Calculated properties

Compound  Symmetry  Functional  Remark  Result  expt.
orthorhombic SrZn  Cmcm, No. 63  DFT (r2SCAN)  -  mass per unit volume 4.06 g/cm3; atomization energy per atom 1.83 eV atom⁻¹; DOS(E_F) 0.811 per eV per atom  -
orthorhombic magnesium tin nitride  -  r2SCAN+rVV10  -  mass per unit volume 5.14 g/cm3; energy above the lowest-energy combination of other phases -140 meV atom⁻¹; atomization energy per atom 4.26 eV atom⁻¹  -
cubic HfZrRe₂  Fm3̄m, No. 225  DFT (r2SCAN)  -  mass per unit volume 15.16 g/cm3; atomization energy per atom 7.06 eV atom⁻¹; DOS(E_F) 0.628 per eV per atom  -
Cd4ZnS5  I-4  DFT (r2SCAN)  -  mass per unit volume 4.67 g/cm3; energy above the lowest-energy combination of other phases 7 meV atom⁻¹; atomization energy per atom 2.88 eV atom⁻¹  -
silicon aluminum boron oxynitride glass (Al/(Si+Al+B) = 0.06, B/(Si+Al+B) = 0.05, N/(N+O) = 0.74)  -  r2SCAN+rVV10  a learned potential made the glass  mass density ρ_m 2.905 g/cm3; elastic modulus (E) 209.050 GPa; average cation coordination number 3.992; average bond length d_avg 1.716 Å; energy of formation ΔE_f -1.504 eV atom⁻¹  -
cubic Zr₃As₄  I4̄3d, No. 220  DFT (r2SCAN)  -  mass per unit volume 6.993 g/cm3; avg. NN distance r_NN 2.788 Å; unit-cell edge length a 8.166 Å; mean bond length at the Zr site for 8-fold coordination 2.827 Å  -
rhombohedral BaMn₂VO₄(AsO₄)  R3, No. 146  r2SCAN+U  -  mass per unit volume 4.76 g/cm3; energy above the lowest-energy combination of other phases 0 meV atom⁻¹  -
orthorhombic In₄GaBi₂  Cmmm, No. 65  r2SCAN+rVV10  -  mass per unit volume 8.13 g/cm3  -
cubic cadmium selenate  F4̄3m, No. 216  DFT (r2SCAN)  -  mass per unit volume 2.60 g/cm3; energy above the lowest-energy combination of other phases 194 meV atom⁻¹; atomization energy per atom 3.29 eV atom⁻¹  -
trigonal Ta₃C₂  P3̄m1, No. 164  DFT (r2SCAN)  -  mass per unit volume 14.8 g/cm3  -
La₀.₅₃Hf₀.₂₃Zr₀.₁₇Si₀.₀₇O₁.₇₃ glass  -  r2SCAN+rVV10  a learned potential made the glass  dens. 6.57 g/cm3  -
hexagonal boron nitride  P6̄m2, No. 187  DFT (r2SCAN)  -  mass per unit volume 2.21 g/cm3; energy above the lowest-energy combination of other phases -1220 meV atom⁻¹; atomization energy per atom 6.87 eV atom⁻¹  BN (phase not stated): density 2.3 g/cm³ (ceramic, 298 K); BN (zincblende, F-43m): cohesive energy 6.7 eV per atom
Pd3S  Cmcm  DFT (r2SCAN)  -  mass per unit volume 9.24 g/cm3; energy above the lowest-energy combination of other phases -5 meV atom⁻¹; atomization energy per atom 4.08 eV atom⁻¹; DOS(E_F) 0.25 per eV per atom  Pd3S (Ama2): density 9.57 g/cm³ (single crystal, calculated from measured cell, X-ray)
monoclinic niobium pentoxide  C2, No. 5  DFT (r2SCAN)  -  mass per unit volume 5.55 g/cm3; energy above the lowest-energy combination of other phases 354 meV atom⁻¹; atomization energy per atom 6.40 eV atom⁻¹  Nb2O5 (phase not stated): density 4.47 g/cm³ (given as specific gravity), cohesive energy 6.85 eV per atom (atomization enthalpy at 298 K, from measured heats, thermochemical cycle)
MnPtNi2  P4/mmm  DFT (r2SCAN)  -  mass per unit volume 12.15 g/cm3; avg. NN distance r_NN 2.608 Å; unit-cell edge length a 3.689 Å; lattice parameter c 3.688 Å; mean distance d_avg of the 12 nearest atoms from the Mn site 2.608 Å  -
tetragonal KLa₄Pd₁₅  P4/mmm, No. 123  DFT (r2SCAN)  -  mass per unit volume 9.85 g/cm3; energy above the lowest-energy combination of other phases 79 meV atom⁻¹; atomization energy per atom 4.50 eV atom⁻¹; DOS(E_F) 0.37 per eV per atom  -